{"formula": "BaZrSnO5", "sg": "Pnma, No. 62", "xc": "r2SCAN", "volume of the conventional unit cell (Z = 4) [Å³]": 441.0}
{"formula": "SnSi2", "sg": "I4/mmm, No. 139", "xc": "PBEsol", "conventional cell volume [Å³]": 113.0, "number of atoms in the cell": 6, "volume per atom [Å³]": 18.84}
{"formula": "BaSr2Cu3O6", "sg": "P4/mmm, No. 123", "xc": "r2SCAN", "unit cell volume (Z = 1) [Å³]": 178.4}
{"formula": "Nb2V3Al", "sg": "R-3m, No. 166", "xc": "r2SCAN+D3(BJ)", "volume of the conventional unit cell (hexagonal axes) [Å³]": 268.9, "number of atoms in the cell": 18}